DFT results

[PBEsol+DMFT at 600 K with a fixed double counting, paramagnetic] LaMg2Ni9 (R-3m): Eg (DMFT, paramagnetic) = 0.0 eV, DMFT mass enhancement = 1.66, Sommerfeld coefficient γ per formula unit from DMFT = 64.5 mJ/(mol K²), largest unscreened (instantaneous) local moment along one axis within DMFT = 1.00 μB, DMFT long-time local moment along one axis in the paramagnetic state, maximum over sites = 0.16 μB
[r²SCAN] ThN (thorium mononitride) (P63/mmc, hexagonal): calculated energy gap = 0.00 eV